## Y2SnTe (R-3m)
r2SCAN+rVV10 results
bare Drude plasma energy: 2.22 eV
minimum unscreened plasma energy over polarizations: 2.07 eV
lowest volume plasmon energy Ep: 14.62 eV
solar-weighted absorptance of an optically thick sample: 59 %
visible light transmission (VLT) through a 10 nm film: 38 %
spectral extent of optical hyperbolicity: 0.00 eV

## Sr2Ir2Ga2B (C2/m)
r2SCAN results
bare Drude plasma energy: 3.19 eV
minimum unscreened plasma energy over polarizations: 2.39 eV
lowest volume plasmon energy Ep: 13.84 eV
solar-weighted absorptance of an optically thick sample: 53 %
visible light transmission (VLT) through a 10 nm film: 36 %
spectral extent of optical hyperbolicity: 0.00 eV

## fcc RuH
r2SCAN results
bare Drude plasma energy: 8.74 eV
lowest volume plasmon energy Ep: 6.77 eV
LSPR quality factor −ε′/ε″ (λ = 633 nm): 0.61
solar-weighted absorptance of an optically thick sample: 24 %
visible light transmission (VLT) through a 10 nm film: 15 %
absorptive part ε2 of the interband dielectric function averaged from 800 to 2500 nm: 43

## Ta2C (Pbcn)
r2SCAN results
bare Drude plasma energy: 2.85 eV
minimum unscreened plasma energy over polarizations: 2.45 eV
lowest volume plasmon energy Ep: 22.75 eV
solar-weighted absorptance of an optically thick sample: 46 %
visible light transmission (VLT) through a 10 nm film: 24 %
spectral extent of optical hyperbolicity: 0.00 eV